| crystal | symmetry | system | method | result |
|---|---|---|---|---|
| Mg<sub>14</sub>NiCoO<sub>16</sub> | Pmmm | at 600 K | r2SCAN+U | 50% quantile of the κ<sub>L</sub>-weighted phonon frequency distribution 99 cm^-1; 90% quantile of the κ<sub>L</sub>-weighted phonon frequency distribution 346 cm^-1 |
| Sr<sub>6</sub>GaN<sub>5</sub> | P6<sub>3</sub>/mcm | at 300 K | r2SCAN meta-GGA | 50% quantile of the κ<sub>L</sub>-weighted phonon frequency distribution 46 cm^-1; 90% quantile of the κ<sub>L</sub>-weighted phonon frequency distribution 133 cm^-1 |
| Ca<sub>3</sub>La<sub>3</sub>(BO<sub>3</sub>)<sub>5</sub> | P6<sub>3</sub>mc | at 600 K | r2SCAN meta-GGA | 50% quantile of the κ<sub>L</sub>-weighted phonon frequency distribution 50 cm^-1; 90% quantile of the κ<sub>L</sub>-weighted phonon frequency distribution 240 cm^-1 |
| Ba<sub>2</sub>GdInSe<sub>5</sub> | Cmc2<sub>1</sub> | at 300 K | r2SCAN+rVV10 | 50% quantile of the κ<sub>L</sub>-weighted phonon frequency distribution 36 cm^-1; 90% quantile of the κ<sub>L</sub>-weighted phonon frequency distribution 89 cm^-1 |
| SrB<sub>5</sub>O<sub>7</sub>F<sub>3</sub> | Cmc2<sub>1</sub> | at 300 K | r2SCAN meta-GGA | 50% quantile of the κ<sub>L</sub>-weighted phonon frequency distribution 66 cm^-1 |
| RbCuThS<sub>3</sub> | Cmcm | at 300 K | r2SCAN+rVV10 | 50% quantile of the κ<sub>L</sub>-weighted phonon frequency distribution 42 cm^-1; 90% quantile of the κ<sub>L</sub>-weighted phonon frequency distribution 119 cm^-1 |
| Sr2MnSn2O8 | C2/m | at 600 K | r2SCAN+U | 50% quantile of the κ<sub>L</sub>-weighted phonon frequency distribution 58 cm^-1; 90% quantile of the κ<sub>L</sub>-weighted phonon frequency distribution 143 cm^-1 |
| BaZnTiSe<sub>4</sub> | P4/nbm | at 300 K | r2SCAN+rVV10 | 50% quantile of the κ<sub>L</sub>-weighted phonon frequency distribution 33 cm^-1; 90% quantile of the κ<sub>L</sub>-weighted phonon frequency distribution 95 cm^-1 |
| rubidium disulfide (Rb<sub>2</sub>S<sub>2</sub>) | P-62m | at 300 K | r2SCAN+rVV10 | 50% quantile of the κ<sub>L</sub>-weighted phonon frequency distribution 32 cm^-1; 90% quantile of the κ<sub>L</sub>-weighted phonon frequency distribution 64 cm^-1 |
| barium manganite (BaMnO<sub>3</sub>) | P6<sub>3</sub>cm | at 300 K | r2SCAN+U | 50% quantile of the κ<sub>L</sub>-weighted phonon frequency distribution 234 cm^-1; 90% quantile of the κ<sub>L</sub>-weighted phonon frequency distribution 421 cm^-1 |
| BaNi(PO<sub>4</sub>)<sub>2</sub> | P-3 | at 300 K | r2SCAN+U | 50% quantile of the κ<sub>L</sub>-weighted phonon frequency distribution 68 cm^-1; 90% quantile of the κ<sub>L</sub>-weighted phonon frequency distribution 326 cm^-1 |
| AlSiTe | R-3m | at 600 K | r2SCAN+rVV10 | 50% quantile of the κ<sub>L</sub>-weighted phonon frequency distribution 59 cm^-1; 90% quantile of the κ<sub>L</sub>-weighted phonon frequency distribution 169 cm^-1 |
| CaLaO(BO<sub>3</sub>) | Pnma | at 300 K | r2SCAN meta-GGA | 50% quantile of the κ<sub>L</sub>-weighted phonon frequency distribution 57 cm^-1 |
| MgSiTeO<sub>6</sub> | P-31c | at 300 K | r2SCAN meta-GGA | 50% quantile of the κ<sub>L</sub>-weighted phonon frequency distribution 92 cm^-1; 90% quantile of the κ<sub>L</sub>-weighted phonon frequency distribution 196 cm^-1 |
| SrBi3CuS6 | Pmc21 | at 300 K | r2SCAN meta-GGA | 50% quantile of the κ<sub>L</sub>-weighted phonon frequency distribution 26 cm^-1; 90% quantile of the κ<sub>L</sub>-weighted phonon frequency distribution 79 cm^-1 |
| MgMn<sub>2</sub>V<sub>2</sub>O<sub>8</sub> | Amm2 | at 600 K | r2SCAN+U | 50% quantile of the κ<sub>L</sub>-weighted phonon frequency distribution 64 cm^-1; 90% quantile of the κ<sub>L</sub>-weighted phonon frequency distribution 274 cm^-1 |
| nickel thiophosphate (NiPS<sub>3</sub>) | C2/m | at 600 K | r2SCAN+rVV10 | 50% quantile of the κ<sub>L</sub>-weighted phonon frequency distribution 58 cm^-1; 90% quantile of the κ<sub>L</sub>-weighted phonon frequency distribution 122 cm^-1 |
| SrLaAgSe3 | Pnma | at 300 K | r2SCAN+rVV10 | 50% quantile of the κ<sub>L</sub>-weighted phonon frequency distribution 32 cm^-1; 90% quantile of the κ<sub>L</sub>-weighted phonon frequency distribution 96 cm^-1 |
| hexagonal barium bromide | - | at 300 K | r2SCAN+rVV10 | 50% quantile of the κ<sub>L</sub>-weighted phonon frequency distribution 34 cm^-1; 90% quantile of the κ<sub>L</sub>-weighted phonon frequency distribution 110 cm^-1 |
| SmSnF<sub>7</sub> | P2<sub>1</sub>/c | at 600 K | r2SCAN meta-GGA | 50% quantile of the κ<sub>L</sub>-weighted phonon frequency distribution 38 cm^-1; 90% quantile of the κ<sub>L</sub>-weighted phonon frequency distribution 139 cm^-1 |
| BaGa<sub>2</sub>Se<sub>4</sub> | Cccm | at 600 K | r2SCAN+rVV10 | 50% quantile of the κ<sub>L</sub>-weighted phonon frequency distribution 35 cm^-1; 90% quantile of the κ<sub>L</sub>-weighted phonon frequency distribution 115 cm^-1 |
| In<sub>5</sub>S<sub>5</sub>Br | Pmn2<sub>1</sub> | at 300 K | r2SCAN meta-GGA | 50% quantile of the κ<sub>L</sub>-weighted phonon frequency distribution 49 cm^-1; 90% quantile of the κ<sub>L</sub>-weighted phonon frequency distribution 166 cm^-1 |
| Cs<sub>2</sub>NaMnF<sub>6</sub> | I4/mmm | at 300 K | r2SCAN+U | 50% quantile of the κ<sub>L</sub>-weighted phonon frequency distribution 40 cm^-1; 90% quantile of the κ<sub>L</sub>-weighted phonon frequency distribution 187 cm^-1 |
| SnSe2 | I-42d | at 300 K | r2SCAN+rVV10 | 50% quantile of the κ<sub>L</sub>-weighted phonon frequency distribution 30 cm^-1; 90% quantile of the κ<sub>L</sub>-weighted phonon frequency distribution 86 cm^-1 |
| Ba<sub>3</sub>Y(BO<sub>3</sub>)<sub>3</sub> | R-3 | at 300 K | r2SCAN meta-GGA | 50% quantile of the κ<sub>L</sub>-weighted phonon frequency distribution 46 cm^-1; 90% quantile of the κ<sub>L</sub>-weighted phonon frequency distribution 122 cm^-1 |
| YScIrO<sub>6</sub> | P-31c | at 600 K | r2SCAN meta-GGA | 50% quantile of the κ<sub>L</sub>-weighted phonon frequency distribution 62 cm^-1; 90% quantile of the κ<sub>L</sub>-weighted phonon frequency distribution 153 cm^-1 |
| double perovskite Sr<sub>2</sub>CoUO<sub>6</sub> | - | at 300 K | r2SCAN+U | 50% quantile of the κ<sub>L</sub>-weighted phonon frequency distribution 53 cm^-1; 90% quantile of the κ<sub>L</sub>-weighted phonon frequency distribution 434 cm^-1 |
| strontium disulfide (SrS<sub>2</sub>) | I4/mcm | at 300 K | r2SCAN meta-GGA | 50% quantile of the κ<sub>L</sub>-weighted phonon frequency distribution 71 cm^-1; 90% quantile of the κ<sub>L</sub>-weighted phonon frequency distribution 141 cm^-1 |
| Tm2CdS4 | Fd-3m | at 300 K | r2SCAN meta-GGA | 50% quantile of the κ<sub>L</sub>-weighted phonon frequency distribution 29 cm^-1; 90% quantile of the κ<sub>L</sub>-weighted phonon frequency distribution 89 cm^-1 |
| vacancy-ordered double perovskite Cs2PtBr6 | Fm-3m | at 300 K | r2SCAN+rVV10 | 50% quantile of the κ<sub>L</sub>-weighted phonon frequency distribution 26 cm^-1; 90% quantile of the κ<sub>L</sub>-weighted phonon frequency distribution 45 cm^-1 |
| ordered Cd<sub>0.8</sub>Zn<sub>0.2</sub>Te | R3m | at 300 K | r2SCAN+rVV10 | 50% quantile of the κ<sub>L</sub>-weighted phonon frequency distribution 25 cm^-1; 90% quantile of the κ<sub>L</sub>-weighted phonon frequency distribution 60 cm^-1 |
| CaScS2F | P4/nmm | at 600 K | r2SCAN meta-GGA | 50% quantile of the κ<sub>L</sub>-weighted phonon frequency distribution 96 cm^-1; 90% quantile of the κ<sub>L</sub>-weighted phonon frequency distribution 231 cm^-1 |